Calculated properties

- KMgSb [P4/nmm], 300 K: r²SCAN+rVV10 50% thermal conductivity accumulation frequency at 100 nm grain size 59 cm⁻¹, 90% thermal conductivity accumulation frequency at 100 nm grain size 116 cm⁻¹
- Ba2CaCu3F14 [C2/c], 300 K: r2SCAN frequency ω at which the normalized cumulative κL reaches 50% 42 cm⁻¹, frequency ω at which the normalized cumulative κL reaches 90% 145 cm⁻¹
- CrSn2 [I4/mmm]: RPA@r²SCAN E_f 0.27 eV per atom
- YbPuGe2O7 [C2]: r²SCAN+U electric field gradient (EFG) Vzz at germanium nuclei 6.41 ×10²¹ V/m², asymmetry parameter η of the Ge EFG tensor 0.14, Ge quadrupolar coupling magnitude 30.4 MHz, highest Ge NQR frequency 5.06 MHz